compound	space group	functional	remark	mean atomic volume [Å3/atom]
GeRh2SiSr2	P4mm, #99	optB86b-vdW	doubtful: it relaxed to a cell whose proportions differ from the given one's by over 8%	24